- La2Zr2O5Te2 (#139): r2SCAN + spin-orbit coupling r²SCAN energy gap with spin-orbit interaction 0.92 eV
- lithium chlorite (#138): r2SCAN + spin-orbit coupling r²SCAN energy gap with spin-orbit interaction 2.99 eV
- ordered Ba0.5Ca0.5SnO3 (#31): r2SCAN + spin-orbit coupling r²SCAN energy gap with spin-orbit interaction 2.44 eV
- ScSbO4 (#14): r2SCAN + spin-orbit coupling r²SCAN energy gap with spin-orbit interaction 3.00 eV
- CaGeSe2 (#31): r2SCAN + spin-orbit coupling r²SCAN energy gap with spin-orbit interaction 1.12 eV
- Bi3AsO7 (C2221): r2SCAN + spin-orbit coupling r²SCAN energy gap with spin-orbit interaction 1.90 eV
- K2Be(SO4)2·2H2O (P21/c): r2SCAN + spin-orbit coupling r²SCAN energy gap with spin-orbit interaction 6.06 eV
- ZnBe2Cl6 (#15): r2SCAN + spin-orbit coupling r²SCAN energy gap with spin-orbit interaction 5.62 eV
- RbSi2BO6 (#19): r2SCAN + spin-orbit coupling r²SCAN energy gap with spin-orbit interaction 6.08 eV
- AlGeS (R-3m): r2SCAN + spin-orbit coupling r²SCAN energy gap with spin-orbit interaction 0.51 eV
- C12H8CdN8S2 (#2): r2SCAN + spin-orbit coupling r²SCAN energy gap with spin-orbit interaction 3.44 eV
- silver tantalate (#167): r2SCAN + spin-orbit coupling r²SCAN energy gap with spin-orbit interaction 2.25 eV
- CsRbTiF6 (P312): r2SCAN + spin-orbit coupling r²SCAN energy gap with spin-orbit interaction 5.57 eV
- ScGaMoO6 (#102): r2SCAN + spin-orbit coupling r²SCAN energy gap with spin-orbit interaction 1.88 eV
- Ca3(BH4)3(BO3) (Cmc21): r2SCAN + spin-orbit coupling r²SCAN energy gap with spin-orbit interaction 5.22 eV
- CsRb2TlCl4 (#10): r2SCAN + spin-orbit coupling r²SCAN energy gap with spin-orbit interaction 4.27 eV